Simulation summary

| Compound | Space group | Method | Remark | Result |
|---|---|---|---|---|
| rhombohedral V$_{2}$TaHfO$_{6}$ | R3, #146 | DFT-r2SCAN | not the ground state | conventional cell volume (hexagonal axes, Z = 3) 341.4 Å³; volume per atom 11.38 Å³ |
| orthorhombic VHfAg$_{2}$O$_{5}$ | Pna2$_{1}$, #33 | r2SCAN+U | - | volume of the conventional unit cell (36 atoms) 484.9 Å³; volume per atom 13.47 Å³ |
| Mn3Cr2Ti(PO4)6 | P1 | r2SCAN+U | - | conventional cell volume (36 atoms) 425.9 Å³ |
| orthorhombic TiZrN | Pmmn, #59 | r2SCAN+SOC | - | unit cell volume 86.72 Å³; number of atoms in the cell 6 |
| tetragonal Al$_{5}$In | P4/mmm, #123 | SevenNet-0 (machine-learned potential) | - | conventional cell volume 110.0 Å³; number of atoms in the cell 6 |
| AuSn | Pnma | PET-MAD-S 1.6 (machine-learned potential) | - | cell volume V (8 atoms) 178.1 Å³ |
| rhombohedral Ta$_{3}$Se$_{8}$ | R$\bar{3}$, #148 | DFT-PBE | - | volume of the conventional unit cell (hexagonal axes) 812.8 Å³; number of formula units Z 3 |
| MoAg4Zn5 | P4/mmm | DFT-r2SCAN | - | unit cell volume 153.0 Å³; number of atoms in the cell 10 |
| tetragonal SnBaO$_{2}$Se | P4/mmm, #123 | MACE-MPA-0 (machine-learned potential) | - | cell volume 102.9 Å³; number of atoms in the cell 5 |
| orthorhombic NiPtCoMn | Pmmm, #47 | MACE-MPA-0 (machine-learned potential) | - | volume of the unit cell 51.43 Å³; number of atoms in the cell 4 |
| orthorhombic W$_{3}$Tl$_{2}$O$_{12}$ | Pbcn, #60 | r2SCAN+U | - | unit cell volume 1332 Å³; number of formula units Z 4 |
| LiCaIr | P63/mmc | DFT-r2SCAN | - | unit cell volume (Z = 2) 111.8 Å³; volume per atom 18.64 Å³ |
| tetragonal Cr$_{2}$USi$_{2}$ | I4/mmm, #139 | DFT-r2SCAN | - | unit cell volume 170.0 Å³; number of formula units Z 2 |
| rhombohedral NiBr$_{2}$ (nickel bromide) | R$\bar{3}$m, #166 | vdW-DF-C09 | - | unit cell volume (hexagonal axes, 9 atoms) 201.3 Å³ |
| orthorhombic Al$_{2}$Cu$_{2}$CoRu | Fmm2, #42 | DFT-PBEsol | - | volume of the conventional unit cell 307.0 Å³; number of atoms in the cell 24; volume per atom 12.79 Å³ |
| KNaMg2H3F3 | R-3m | r2SCAN+rVV10 | - | unit cell volume (hexagonal axes, Z = 3) 359.7 Å³; volume per atom 11.99 Å³ |
| hexagonal PtK$_{2}$ | P6$_{3}$/mmc, #194 | DFT-r2SCAN | - | cell volume V 178.4 Å³; number of atoms in the cell 6 |
| tetragonal GdVO$_{4}$ (gadolinium vanadate) | I4$_{1}$/a, #88 | DFT-r2SCAN | - | cell volume (Z = 4) 292.6 Å³ |
| trigonal Hf$_{2}$SSe$_{2}$Te | P3m1, #156 | HSE06+D3(BJ) | - | volume of the unit cell 144.9 Å³; number of atoms in the cell 6 |
| orthorhombic Mg$_{2}$GeO$_{4}$ (magnesium orthogermanate) | Imma, #74 | rigid-ion Morse (force field) | - | volume of the unit cell 294.3 Å³; number of formula units Z 4 |
| tetragonal BiV$_{2}$ | I4/mmm, #139 | PET-OMat-S (machine-learned potential) | - | cell volume V (Z = 4) 225.6 Å³; volume per atom 18.80 Å³ |
| K3RbMgP2 | R3m | DFT-r2SCAN | - | unit cell volume (hexagonal axes, Z = 3) 794.0 Å³ |
| trigonal Al$_{3}$Zr$_{3}$Si$_{2}$C$_{4}$ | P$\bar{3}$m1, #164 | AM05 | - | volume of the unit cell (12 atoms) 160.7 Å³; volume per atom 13.39 Å³ |
| monoclinic Pd$_{8}$V$_{2}$Hf | C2/m, #12 | DFT-r2SCAN | - | cell volume 333.3 Å³; number of formula units Z 2; volume per atom 15.15 Å³ |